First-principles data

According to r2SCAN meta-GGA, monoclinic NiAsP [No. 14] has a mean Bader charge (Ni) of 0.13 e, a mean Bader charge (As) of 0.02 e and a mean Bader charge (P) of -0.16 e.

At the r2SCAN meta-GGA level, tetragonal CoCa$_{2}$ [No. 139] shows a magnetic moment of 0.00 μB per atom.